First-principles data

Crystal  Space group  Theory  Result
B2CPt2Sr  I4/mmm, No. 139  PET-OMat-S (machine-learned potential)  unit cell volume 162.9 Å³; number of atoms in the cell 12; volume per atom 13.57 Å³
lithium oxide (LiO8)  C2, No. 5  GGA-PBEsol  unit cell volume (18 atoms) 184.9 Å³
cesium manganese bismuth chloride (CsMnBiCl6)  P312, No. 149  r2SCAN meta-GGA  unit cell volume (Z = 1) 316.5 Å³
spinel Al2CdS4  -  PET-OMat-S (machine-learned potential)  unit cell volume (Z = 8) 1115 Å³; volume per atom 19.91 Å³
intermetallic Ti3Tc  Immm, No. 71  r2SCAN meta-GGA  unit cell volume 128.6 Å³; number of atoms in the cell 8
kyawthuite (BiSbO4)  C2/c  HSE06 hybrid DFT  unit cell volume (24 atoms) 317.8 Å³
nickel tantalum oxide (NiTaO4)  I41md, No. 109  r2SCAN meta-GGA  unit cell volume 254.4 Å³; number of atoms in the cell 24
Cu3F2O2  P21/c, No. 14  r2SCAN+U+rVV10  unit cell volume (Z = 2) 142.9 Å³; volume per atom 10.21 Å³
intermetallic HfTiIr4Ga2  Cmmm, No. 65  r2SCAN meta-GGA  unit cell volume 239.3 Å³; number of atoms in the cell 16; volume per atom 14.95 Å³
lithium iridium sulfide (LiIrS2)  R-3m, No. 166  vdW-DF-cx  unit cell volume (hexagonal axes, 12 atoms) 191.4 Å³
potassium technetium bromide (K2TcBr6)  Fm-3m, No. 225  r2SCAN meta-GGA  unit cell volume 1135 Å³; number of atoms in the cell 36; volume per atom 31.53 Å³
YCd4PO4  P4/mmm  CHGNet 0.3.0 (machine-learned potential)  unit cell volume 167.7 Å³; number of atoms in the cell 10
silver cadmium gallium selenide (AgCd2GaSe4)  I-42m, No. 121  MACE-MPA-0 (machine-learned potential)  unit cell volume (16 atoms) 448.4 Å³
intermetallic Mo2W7  P-3m1, No. 164  PET-OMat-S (machine-learned potential)  unit cell volume 144.8 Å³; number of atoms in the cell 9; volume per atom 16.09 Å³
Se  P3121  r2SCAN+D3(BJ)  unit cell volume 79.81 Å³; number of atoms in the cell 3
Pt2PdNiSi4  Pm  PET-OMat-S (machine-learned potential)  unit cell volume 115.8 Å³; number of formula units Z 1